First-principles data

We ran r²SCAN on orthorhombic Ta3Mo2Cr in Cmmm, orthorhombic and found that its energy above the hull (EAH) is 62 meV/atom, its E_coh is 6.52 eV atom⁻¹, its DOS at the Fermi level is 0.70 per eV per atom, its band-structure Sommerfeld coefficient γ_band is 9.84 mJ/(mol K²), its density ρ is 13.45 g/cm3 and its energy of formation including the spin-orbit interaction is -0.094 eV atom⁻¹.